Calculated properties

amorphous Ta₂O₅-TiO₂-BaO (35.7 mol% TiO₂ and 9.3 mol% BaO, balance Ta₂O₅) by DFT (r2SCAN) (remark: a learned potential made the glass) → static dielectric constant 18.529
amorphous Hf80Zr13Y7 oxide by DFT (r2SCAN) (remark: a learned potential made the glass) → static dielectric constant 18.901
amorphous HfO₂-Y₂O₃-ZrO₂ (19.8 mol% Y₂O₃ and 16.8 mol% ZrO₂, balance HfO₂) by DFT (r2SCAN) (remark: a learned potential made the glass) → static dielectric constant 20.125
amorphous SiO₂-BaO-Al₂O₃-B₂O₃ (33.3 mol% BaO, 9.8 mol% Al₂O₃ and 5.2 mol% B₂O₃, balance SiO₂) by DFT (r2SCAN) (remark: a learned potential made the glass) → static dielectric constant 8.14
amorphous Al₂O₃-B₂O₃ (37 mol% B₂O₃, balance Al₂O₃) by DFT (r2SCAN) (remark: a learned potential made the glass) → static dielectric constant 6.67
amorphous ZnO-MgO-WO₃-GeO₂ (22 mol% MgO, 20 mol% WO₃ and 8 mol% GeO₂, balance ZnO) by DFT (r2SCAN) (remark: a learned potential made the glass) → static dielectric constant 11.9